Simulation summary

Calculations on Mn1 Te3 Zn2 [P3m1] with r2SCAN+rVV10 yield a mean Bader charge on zinc atoms of 0.60 e, a mean Bader charge on manganese atoms of 0.96 e and a mean Bader charge on tellurium atoms of -0.72 e.

With r2SCAN+rVV10, we obtain for CdF2·2H2O [C2/m] a mean Bader charge on cadmium atoms of 1.49 e, a mean Bader charge on oxygen atoms of -1.27 e, a mean Bader charge on hydrogen atoms of 0.65 e and a mean Bader charge on fluorine atoms of -0.78 e.

Calculations on Ba3 Br1 In1 Se4 [I4/mcm] with r2SCAN+rVV10 yield a mean Bader charge on barium atoms of 1.48 e, a mean Bader charge on indium atoms of 1.14 e, a mean Bader charge on selenium atoms of -1.19 e and a mean Bader charge on bromine atoms of -0.81 e.

With r2SCAN+rVV10, we obtain for C6H18N4O6 [P21/c] a mean Bader charge on carbon atoms of 0.12 e, a mean Bader charge on hydrogen atoms of 0.19 e, a mean Bader charge on oxygen atoms of -0.58 e and a mean Bader charge on nitrogen atoms of -0.15 e.

With r2SCAN+rVV10, we obtain for Ba2SrSbN [P4/mmm] a mean Bader charge on barium atoms of 1.25 e, a mean Bader charge on strontium atoms of 1.39 e, a mean Bader charge on antimony atoms of -1.95 e and a mean Bader charge on nitrogen atoms of -1.93 e.

Calculations on Mo2IrPt [Pmm2] with r2SCAN yield a mean Bader charge on molybdenum atoms of 0.86 e, a mean Bader charge on iridium atoms of -0.84 e and a mean Bader charge on platinum atoms of -0.88 e.

Calculations on Y3AgAl3 [C2/m] with r2SCAN yield a mean Bader charge on yttrium atoms of 1.54 e, a mean Bader charge on silver atoms of -1.86 e and a mean Bader charge on aluminum atoms of -0.92 e.

Calculations on C₁₃H₁₆O₂ [C2] with r2SCAN+rVV10 yield a mean Bader charge on carbon atoms of 0.10 e, a mean Bader charge on hydrogen atoms of 0.07 e and a mean Bader charge on oxygen atoms of -1.20 e.

Calculations on Al1 Pd8 V2 [C2/m] with r2SCAN yield a mean Bader charge on vanadium atoms of 1.19 e, a mean Bader charge on palladium atoms of -0.51 e and a mean Bader charge on aluminum atoms of 1.74 e.

Calculations on As1 Br1 Cd2 [I4̄2d] with r2SCAN+rVV10 yield a mean Bader charge on cadmium atoms of 0.66 e, a mean Bader charge on arsenic atoms of -0.72 e and a mean Bader charge on bromine atoms of -0.61 e.

Calculations on C₂₀H₁₁Cl₂F₃N₄ [P1̄] with r2SCAN+rVV10 yield a mean Bader charge on carbon atoms of 0.28 e, a mean Bader charge on hydrogen atoms of 0.08 e, a mean Bader charge on nitrogen atoms of -1.02 e, a mean Bader charge on chlorine atoms of -0.20 e and a mean Bader charge on fluorine atoms of -0.68 e.

Calculations on Ca4PbSn [P4/mmm] with r2SCAN yield a mean Bader charge on calcium atoms of 1.35 e, a mean Bader charge on lead atoms of -2.69 e and a mean Bader charge on tin atoms of -2.71 e.

Calculations on I6 In1 Np1 Tl2 [R3] with r2SCAN+U yield a mean Bader charge on thallium atoms of 0.64 e, a mean Bader charge on indium atoms of 0.68 e, a mean Bader charge on neptunium atoms of 1.85 e and a mean Bader charge on iodine atoms of -0.63 e.

With r2SCAN+rVV10, we obtain for Sn2Se3S [Pm] a mean Bader charge on tin atoms of 1.45 e, a mean Bader charge on selenium atoms of -0.68 e and a mean Bader charge on sulfur atoms of -0.85 e.

Calculations on Ag2HfS3 [C2/m] with r2SCAN yield a mean Bader charge on silver atoms of 0.52 e, a mean Bader charge on hafnium atoms of 2.28 e and a mean Bader charge on sulfur atoms of -1.11 e.

With r2SCAN, we obtain for La1 Ru1 Y2 [Pnma] a mean Bader charge on lanthanum atoms of 0.64 e, a mean Bader charge on yttrium atoms of 1.01 e and a mean Bader charge on ruthenium atoms of -2.66 e.